Q: What does r2SCAN+rVV10 give for glassy (HfO<sub>2</sub>)<sub>0.8</sub>(Y<sub>2</sub>O<sub>3</sub>)<sub>0.081</sub>(TiO<sub>2</sub>)<sub>0.119</sub> (remark: a learned potential made the glass)?
A: The vibrational entropy at 300 K is 2.41 k_B per atom and the zero-point energy is 67.6 meV/atom.

Q: What does r2SCAN+rVV10 give for ZnSr<sub>2</sub>P<sub>2</sub> in Cmc2<sub>1</sub>, No. 36?
A: The vibrational entropy (50 K) is 19.0 J/(mol K), the vibrational entropy (100 K) is 59.0 J/(mol K), the vibrational entropy (200 K) is 125.5 J/(mol K), the vibrational entropy (298 K) is 170.5 J/(mol K), the vibrational entropy (600 K) is 255.0 J/(mol K) and the vibrational entropy (1000 K) is 318.0 J/(mol K).

Task: estimate the r2SCAN, harmonic, at constant volume result for Al<sub>7</sub>ZnSc<sub>3</sub>Ge in Pmmm, No. 47.
Answer: harmonic heat capacity at 298 K by r2SCAN 269 J/(mol K)

Task: estimate the PBEsol+DMFT result for Ni<sub>5</sub>Cr in P4/mmm, No. 123.
Answer: electronic heat capacity coefficient γ 60.66 mJ/(mol K²)

Task: estimate the r²SCAN result for AlPt<sub>2</sub>Ca<sub>2</sub> in Immm, No. 71.
Answer: energy above hull 18 meV/atom, cohesive energy 4.89 eV/atom, states at Fermi level 0.38 per eV per atom, unenhanced Sommerfeld coefficient 4.50 mJ/(mol K²), density 7.78 g/cm³ and formation energy with spin-orbit coupling -1.043 eV/atom

Q: What does PBEsol+DMFT give for a film, in (010) orientation, of Pt<sub>5</sub>Cr (around 12 angstroms thick, outermost platinum swapped out for iridium)?
A: The electronic heat capacity coefficient γ is 38.544 mJ/(mol K²).

Task: estimate the PBEsol+DMFT result for Ru2BiO6 in P-31m (+1% biaxial strain in the (0001) plane).
Answer: electronic heat capacity coefficient γ 64.350 mJ/(mol K²)

Q: What does r²SCAN give for L12 Au<sub>3</sub>Ag?
A: The energy above hull is 0.0 meV/atom, the cohesive energy is 3.34 eV/atom, the states at Fermi level is 0.27 per eV per atom, the unenhanced Sommerfeld coefficient is 2.56 mJ/(mol K²), the density is 16.64 g/cm³ and the formation energy with spin-orbit coupling is -0.058 eV/atom.

Task: estimate the PBEsol+DMFT result for HfNb3Mo3Al in R3.
Answer: electronic heat capacity coefficient γ 10.200 mJ/(mol K²)

Task: estimate the r2SCAN+U, quasi-harmonic to first order, at constant pressure, with the electrons' part, if any result for quadruple perovskite Cr<sub>4</sub>Mn<sub>3</sub>LaO<sub>12</sub>.
Answer: heat capacity at constant pressure at 300 K by r2SCAN+U 372 J/(mol K)

Task: estimate the r²SCAN result for Mn<sub>8</sub>CrNb<sub>3</sub> in Cm, No. 8.
Answer: cohesive energy 4.00 eV/atom, states at Fermi level 0.61 per eV per atom, unenhanced Sommerfeld coefficient 17.4 mJ/(mol K²) and density 7.32 g/cm³

Task: estimate the r²SCAN result for NbTi<sub>3</sub>N in C2/m, No. 12.
Answer: energy above hull 73 meV/atom, cohesive energy 5.86 eV/atom, states at Fermi level 0.96 per eV per atom, unenhanced Sommerfeld coefficient 11.25 mJ/(mol K²) and density 5.75 g/cm³